We ran vdW-DF2 on Zn2LaSi2 (P4/mmm, no. 123) and found that its unit cell volume (Z = 1) is 102.1 Å³. When ScTaAu8 (P4/m, no. 83) is calculated with PBEsol, the unit cell volume is 170.3 Å³, the number of formula units Z is 1 and the volume per atom is 17.03 Å³. We ran r2SCAN on ThPb (P4/mmm) and found that its unit cell volume is 60.16 Å³ and its number of atoms in the cell is 2. When Zr2CAl MAX phase (P63/mmc) is calculated with PBEsol, the unit cell volume (8 atoms) is 136.0 Å³. We ran r2SCAN on PuNi2Si2 (I4/mmm) and found that its unit cell volume is 150.0 Å³ and its number of formula units Z is 2. When TaNiSi3 (Cmmm, no. 65) is calculated with r2SCAN, the unit cell volume (20 atoms) is 282.3 Å³. We ran r²SCAN+U on TiRuO4 (Cc, no. 9) and found that its unit cell volume (Z = 8) is 506.9 Å³. When Sc3GaN (Pm-3m) is calculated with PET-OMat-S (machine-learned potential), the unit cell volume (5 atoms) is 84.70 Å³ and the volume per atom is 16.94 Å³. When Mg6As (Pmmn) is calculated with r2SCAN, the unit cell volume (70 atoms) is 1609 Å³. When MgZn2O3 (P6_3mc, no. 186) is calculated with SevenNet-l3i5 (machine-learned potential), the unit cell volume (Z = 2) is 148.2 Å³ and the volume per atom is 12.35 Å³. When CrCoAl2 (P4/mmm, no. 123) is calculated with PBEsol, the unit cell volume (Z = 1) is 49.72 Å³. When skutterudite LaRu4P12 is calculated with r2SCAN, the unit cell volume (Z = 2) is 528.4 Å³. We ran HISS on LaPt2Mg2 (P4/mmm, no. 123) and found that its unit cell volume (5 atoms) is 106.2 Å³ and its volume per atom is 21.24 Å³. When CeNi2As2 (I4/mmm, no. 139) is calculated with r2SCAN, the unit cell volume (Z = 2) is 167.2 Å³. We ran PBEsol on Be2Ge2PSb3 (C2, no. 5) and found that its unit cell volume is 365.5 Å³, its number of formula units Z is 2 and its volume per atom is 22.84 Å³. When Cs2ZnBrCl3 (P2_12_12_1, no. 19) is calculated with HSEsol, the unit cell volume is 980.6 Å³, the number of atoms in the cell is 28 and the volume per atom is 35.02 Å³. We ran SevenNet-l3i5+D3(BJ) (machine-learned potential) on wolframite indium tantalate and found that its unit cell volume is 147.9 Å³ and its number of formula units Z is 2. We ran HSEsol on CuPS (Cc, no. 9) and found that its unit cell volume is 405.6 Å³, its number of formula units Z is 8 and its volume per atom is 16.90 Å³. We ran SevenNet-l3i5 (machine-learned potential) on WPt4 (I4/m, no. 87) and found that its unit cell volume (10 atoms) is 155.2 Å³. When Ni2In3 (P-3m1, no. 164) is calculated with PBE, the unit cell volume is 91.39 Å³ and the number of atoms in the cell is 5. When RhBO3 (R-3c, no. 167) is calculated with r2SCAN, the unit cell volume (hexagonal axes, Z = 6) is 270.3 Å³ and the volume per atom is 9.010 Å³. We ran MACE-MPA-0 (machine-learned potential) on ReMn2Ga (Fm-3m, no. 225) and found that its unit cell volume (16 atoms) is 209.7 Å³. When Sr3PbSb2O (I4mm, no. 107) is calculated with SevenNet-0 (machine-learned potential), the unit cell volume is 426.4 Å³ and the number of formula units Z is 2. We ran r2SCAN on RaBAsO5 (P3_121, no. 152) and found that its unit cell volume is 347.0 Å³ and its number of atoms in the cell is 24. We ran PET-OMat-S (machine-learned potential) on Al3InN4 (P-43m) and found that its unit cell volume is 94.76 Å³ and its number of formula units Z is 1. We ran r2SCAN on Zr2Cu2P3 (C2/m) and found that its unit cell volume is 444.9 Å³ and its number of formula units Z is 4. We ran r2SCAN on MgInGaO4 (R3m, no. 160) and found that its unit cell volume (hexagonal axes) is 243.8 Å³, its number of atoms in the cell is 21 and its volume per atom is 11.61 Å³. When KGaGeSe4 (I-4) is calculated with HSE06, the unit cell volume is 425.2 Å³ and the number of atoms in the cell is 14. When Ba2LuPaO6 (Fm-3m, no. 225) is calculated with PBE, the unit cell volume is 676.4 Å³ and the number of formula units Z is 4. We ran LDA on LiAgSr2Te2F2 (P-4m2) and found that its unit cell volume (8 atoms) is 165.6 Å³ and its volume per atom is 20.70 Å³. We ran r2SCAN on Mn2ZnN (Cmcm, no. 63) and found that its unit cell volume (16 atoms) is 187.8 Å³ and its volume per atom is 11.74 Å³. When (AsClF2)(AsCl2F) (P1, no. 1) is calculated with r²SCAN+rVV10, the unit cell volume is 186.6 Å³ and the number of atoms in the cell is 8.